{"formula": "orthorhombic La3Zn2Al9", "sg": "Immm", "xc": "r²SCAN", "mean net atomic charge of La from Bader analysis [e]": 1.23, "mean net atomic charge of Zn from Bader analysis [e]": -0.88, "mean net atomic charge of Al from Bader analysis [e]": -0.21}
{"formula": "melt-quenched amorphous 95ZrO2·5SrO", "xc": "r2SCAN+rVV10", "remark": "a learned potential made the glass", "average O Born effective charge Z* [e]": -2.58, "average Sr Born effective charge Z* [e]": 2.70, "average Zr Born effective charge Z* [e]": 5.14}
{"formula": "orthorhombic LaScS3", "sg": "Pnma", "xc": "r2SCAN shifted to the HSE06 gap", "long-wavelength index of refraction": 2.58, "ε_∞": 6.64, "real refractive index (589 nm)": 2.77, "long-wavelength Δn": 0.043, "double refraction for 589 nm light": 0.058, "Abbe coefficient": 10}
{"formula": "hexagonal YScPd4Al2", "sg": "P-6m2", "xc": "r²SCAN", "principal EFG component V_zz at the Y site [×10²¹ V/m²]": -6.09, "electric field gradient asymmetry η at the yttrium nucleus": 0.00, "principal EFG component V_zz at the Sc site [×10²¹ V/m²]": -2.61, "electric field gradient asymmetry η at the scandium nucleus": 0.00, "absolute value of the nuclear quadrupole coupling constant of scandium [MHz]": 13.9, "highest nuclear quadrupole resonance frequency of scandium [MHz]": 2.97}